Calculated properties

Ba6Rh2Ag in P-31m was studied in r²SCAN, where its energy above the hull (EAH) equals 21 meV/atom, its atomization energy per atom equals 3.10 eV per atom, its total DOS at the Fermi energy equals 0.64 per eV per atom, its Sommerfeld constant without mass enhancement equals 13.68 mJ/(mol K²) and its volumetric mass density equals 4.68 g/cm³.
Within r2SCAN+rVV10, Ge2Se3 in R-3m is found to have an energy above the hull (EAH) of 75 meV/atom, an atomization energy per atom of 3.45 eV per atom, a total DOS at the Fermi energy of 0.44 per eV per atom, a Sommerfeld constant without mass enhancement of 5.20 mJ/(mol K²) and a volumetric mass density of 5.74 g/cm³.
Within r²SCAN, Co2ZnC in R3m is found to have an energy above the hull (EAH) of 195 meV/atom, an atomization energy per atom of 4.47 eV per atom, a total DOS at the Fermi energy of 0.49 per eV per atom, a Sommerfeld constant without mass enhancement of 4.60 mJ/(mol K²) and a volumetric mass density of 7.99 g/cm³.
Zr3NbS8 in R-3m was studied in r2SCAN+rVV10, where its energy above the hull (EAH) equals 53 meV/atom, its atomization energy per atom equals 5.71 eV per atom, its total DOS at the Fermi energy equals 0.24 per eV per atom, its Sommerfeld constant without mass enhancement equals 6.8 mJ/(mol K²) and its volumetric mass density equals 3.85 g/cm³.
Within r2SCAN+rVV10, La3RuBi in Pm is found to have an energy above the hull (EAH) of 60 meV/atom, an atomization energy per atom of 5.06 eV per atom, a total DOS at the Fermi energy of 0.69 per eV per atom, a Sommerfeld constant without mass enhancement of 8.15 mJ/(mol K²), a volumetric mass density of 7.84 g/cm³ and a formation energy per atom including spin-orbit coupling of -0.663 eV per atom.
Eu3GaP3 in Cmce was studied in r2SCAN+rVV10, where its energy above the hull (EAH) equals 0.0 meV/atom, its atomization energy per atom equals 4.22 eV per atom, its total DOS at the Fermi energy equals 0.40 per eV per atom, its Sommerfeld constant without mass enhancement equals 6.58 mJ/(mol K²) and its volumetric mass density equals 6.05 g/cm³.
ZrCo4Ni in F-43m was studied in r²SCAN, where its energy above the hull (EAH) equals 93 meV/atom, its atomization energy per atom equals 4.99 eV per atom, its total DOS at the Fermi energy equals 1.15 per eV per atom, its Sommerfeld constant without mass enhancement equals 16.26 mJ/(mol K²) and its volumetric mass density equals 8.51 g/cm³.
La2Ni4IrSb3 in P-4m2 was studied in r²SCAN, where its energy above the hull (EAH) equals 76 meV/atom, its atomization energy per atom equals 4.74 eV per atom, its total DOS at the Fermi energy equals 0.76 per eV per atom, its Sommerfeld constant without mass enhancement equals 18.0 mJ/(mol K²), its volumetric mass density equals 9.20 g/cm³ and its formation energy per atom including spin-orbit coupling equals -0.613 eV per atom.
Within r²SCAN, V3SiC in Pnma is found to have an energy above the hull (EAH) of 0.0 meV/atom, an atomization energy per atom of 5.92 eV per atom, a total DOS at the Fermi energy of 0.51 per eV per atom, a Sommerfeld constant without mass enhancement of 6.05 mJ/(mol K²) and a volumetric mass density of 5.63 g/cm³.
Within r²SCAN, TiNbP2 in P-3m1 is found to have an energy above the hull (EAH) of 99 meV/atom, an atomization energy per atom of 5.58 eV per atom, a total DOS at the Fermi energy of 0.64 per eV per atom, a Sommerfeld constant without mass enhancement of 6.04 mJ/(mol K²) and a volumetric mass density of 5.27 g/cm³.
Ba2Au4GeSb3 in P-4m2 was studied in r2SCAN+rVV10, where its energy above the hull (EAH) equals 15 meV/atom, its atomization energy per atom equals 3.85 eV per atom, its total DOS at the Fermi energy equals 0.31 per eV per atom, its Sommerfeld constant without mass enhancement equals 7.3 mJ/(mol K²), its volumetric mass density equals 9.83 g/cm³ and its formation energy per atom including spin-orbit coupling equals -0.643 eV per atom.
Within r²SCAN, CaAu4Ge2 in C2/m is found to have an energy above the hull (EAH) of 31 meV/atom, an atomization energy per atom of 3.71 eV per atom, a total DOS at the Fermi energy of 0.19 per eV per atom, a Sommerfeld constant without mass enhancement of 3.08 mJ/(mol K²), a volumetric mass density of 11.2 g/cm³ and a formation energy per atom including spin-orbit coupling of -0.344 eV per atom.
La2RhTe in R-3m was studied in r2SCAN+rVV10, where its energy above the hull (EAH) equals 58 meV/atom, its atomization energy per atom equals 5.45 eV per atom, its total DOS at the Fermi energy equals 0.63 per eV per atom, its Sommerfeld constant without mass enhancement equals 5.96 mJ/(mol K²), its volumetric mass density equals 7.07 g/cm³ and its formation energy per atom including spin-orbit coupling equals -1.248 eV per atom.
Within r²SCAN, ordered Hf0.75Zr0.25Pt in Pm is found to have an energy above the hull (EAH) of 19 meV/atom, an atomization energy per atom of 7.14 eV per atom, a total DOS at the Fermi energy of 0.60 per eV per atom, a Sommerfeld constant without mass enhancement of 2.84 mJ/(mol K²), a volumetric mass density of 15.57 g/cm³ and a formation energy per atom including spin-orbit coupling of -1.199 eV per atom.
Within r²SCAN, YCu2Al4 in Pnma is found to have an energy above the hull (EAH) of 36 meV/atom, an atomization energy per atom of 4.15 eV per atom, a total DOS at the Fermi energy of 0.28 per eV per atom, a Sommerfeld constant without mass enhancement of 4.55 mJ/(mol K²) and a volumetric mass density of 4.71 g/cm³.
Within r²SCAN, Y4HfN5 in I4 is found to have an energy above the hull (EAH) of 12 meV/atom, an atomization energy per atom of 6.65 eV per atom, a total DOS at the Fermi energy of 0.14 per eV per atom, a Sommerfeld constant without mass enhancement of 3.3 mJ/(mol K²), a volumetric mass density of 7.22 g/cm³ and a formation energy per atom including spin-orbit coupling of -1.966 eV per atom.
Sc4GaO in Cmcm was studied in r²SCAN, where its energy above the hull (EAH) equals 99 meV/atom, its atomization energy per atom equals 4.90 eV per atom, its total DOS at the Fermi energy equals 0.64 per eV per atom, its Sommerfeld constant without mass enhancement equals 9.06 mJ/(mol K²) and its volumetric mass density equals 4.16 g/cm³.
NdAuSb in P63/mmc was studied in r²SCAN (remark: 4f levels left out), where its energy above the hull (EAH) equals 2 meV/atom, its total DOS at the Fermi energy equals 0.05 per eV per atom, its Sommerfeld constant without mass enhancement equals 0.33 mJ/(mol K²), its volumetric mass density equals 9.89 g/cm³ and its formation energy per atom including spin-orbit coupling equals -1.048 eV per atom.
Tl3Ce2SnS6 in C2/m was studied in r2SCAN+rVV10, where its energy above the hull (EAH) equals 16 meV/atom, its atomization energy per atom equals 4.42 eV per atom, its total DOS at the Fermi energy equals 0.89 per eV per atom, its Sommerfeld constant without mass enhancement equals 25.3 mJ/(mol K²), its volumetric mass density equals 6.14 g/cm³ and its formation energy per atom including spin-orbit coupling equals -1.239 eV per atom.
When CeRhIn5 (P4/mmm) is measured, the Sommerfeld coefficient is 429.8 mJ/(mol K²) (specific heat). Within r²SCAN, CeRhIn5 in P4/mmm is found to have an energy above the hull (EAH) of 0.0 meV/atom, an atomization energy per atom of 3.63 eV per atom, a total DOS at the Fermi energy of 0.49 per eV per atom, a Sommerfeld constant without mass enhancement of 8.05 mJ/(mol K²) and a volumetric mass density of 8.21 g/cm³.
Within r2SCAN+U+rVV10, Cs3Mn2Br8 in R-3m is found to have an energy above the hull (EAH) of 81 meV/atom, a total DOS at the Fermi energy of 0.60 per eV per atom, a Sommerfeld constant without mass enhancement of 18.5 mJ/(mol K²) and a volumetric mass density of 3.95 g/cm³.
Within r²SCAN, Sr5Ge4 in Pnma is found to have an energy above the hull (EAH) of 34 meV/atom, an atomization energy per atom of 3.38 eV per atom, a total DOS at the Fermi energy of 0.51 per eV per atom, a Sommerfeld constant without mass enhancement of 10.71 mJ/(mol K²) and a volumetric mass density of 4.29 g/cm³.
Within r2SCAN+rVV10, Ba6IrP in P-31m is found to have an energy above the hull (EAH) of 107 meV/atom, an atomization energy per atom of 3.47 eV per atom, a total DOS at the Fermi energy of 0.74 per eV per atom, a Sommerfeld constant without mass enhancement of 13.84 mJ/(mol K²), a volumetric mass density of 4.12 g/cm³ and a formation energy per atom including spin-orbit coupling of -0.392 eV per atom.
Ag13In5 in Pm was studied in r²SCAN, where its energy above the hull (EAH) equals 39 meV/atom, its atomization energy per atom equals 2.76 eV per atom, its total DOS at the Fermi energy equals 0.24 per eV per atom, its Sommerfeld constant without mass enhancement equals 10.1 mJ/(mol K²) and its volumetric mass density equals 9.72 g/cm³.
Within r²SCAN, Sc3PdN in Cmcm is found to have an energy above the hull (EAH) of 80 meV/atom, an atomization energy per atom of 5.39 eV per atom, a total DOS at the Fermi energy of 0.60 per eV per atom, a Sommerfeld constant without mass enhancement of 7.05 mJ/(mol K²) and a volumetric mass density of 5.09 g/cm³.
Ca2Pt2Si3 in Cmcm was studied in r²SCAN, where its energy above the hull (EAH) equals 102 meV/atom, its atomization energy per atom equals 5.07 eV per atom, its total DOS at the Fermi energy equals 0.26 per eV per atom, its Sommerfeld constant without mass enhancement equals 4.27 mJ/(mol K²), its volumetric mass density equals 7.18 g/cm³ and its formation energy per atom including spin-orbit coupling equals -0.840 eV per atom.
Within r²SCAN, Ag4SnF10 in I4/m is found to have an energy above the hull (EAH) of 69 meV/atom, an atomization energy per atom of 3.27 eV per atom, a total DOS at the Fermi energy of 0.39 per eV per atom, a Sommerfeld constant without mass enhancement of 13.7 mJ/(mol K²), a volumetric mass density of 6.18 g/cm³ and a formation energy per atom including spin-orbit coupling of -1.703 eV per atom.
Experiment gives LaTe (Fm-3m) a formation enthalpy of -279.2 kJ/mol (298 K, Knudsen effusion mass spectrometry). Experiment gives LaTe (NaCl type, Fm-3m) a Sommerfeld coefficient of 5.24 mJ/(mol K²) (separated from specific heat at medium temperatures). Experiment gives LaTe (cubic, Fm-3m) a density of 6.68 g/cm³ (theoretical density). Within r2SCAN+rVV10, LaTe in P63/mmc is found to have an energy above the hull (EAH) of 44 meV/atom, an atomization energy per atom of 5.17 eV per atom, a total DOS at the Fermi energy of 0.23 per eV per atom, a Sommerfeld constant without mass enhancement of 1.10 mJ/(mol K²), a volumetric mass density of 6.53 g/cm³ and a formation energy per atom including spin-orbit coupling of -1.793 eV per atom.
Within r²SCAN, ScZr2TiCo2 in Ibam is found to have an energy above the hull (EAH) of 157 meV/atom, an atomization energy per atom of 5.03 eV per atom, a total DOS at the Fermi energy of 0.92 per eV per atom, a Sommerfeld constant without mass enhancement of 13.08 mJ/(mol K²) and a volumetric mass density of 6.15 g/cm³.
Y2RhIrIn4 in Amm2 was studied in r²SCAN, where its energy above the hull (EAH) equals 2 meV/atom, its atomization energy per atom equals 4.50 eV per atom, its total DOS at the Fermi energy equals 0.55 per eV per atom, its Sommerfeld constant without mass enhancement equals 10.40 mJ/(mol K²), its volumetric mass density equals 8.90 g/cm³ and its formation energy per atom including spin-orbit coupling equals -0.698 eV per atom.
Within r²SCAN, LaPd6Sb3 in P1 is found to have an energy above the hull (EAH) of 121 meV/atom, an atomization energy per atom of 4.20 eV per atom, a total DOS at the Fermi energy of 0.45 per eV per atom, a Sommerfeld constant without mass enhancement of 10.6 mJ/(mol K²), a volumetric mass density of 9.60 g/cm³ and a formation energy per atom including spin-orbit coupling of -0.578 eV per atom.
Within r2SCAN+rVV10, Sr2Sn2Bi in P4/mbm is found to have an energy above the hull (EAH) of 57 meV/atom, an atomization energy per atom of 3.40 eV per atom, a total DOS at the Fermi energy of 0.26 per eV per atom, a Sommerfeld constant without mass enhancement of 3.10 mJ/(mol K²), a volumetric mass density of 6.24 g/cm³ and a formation energy per atom including spin-orbit coupling of -0.725 eV per atom.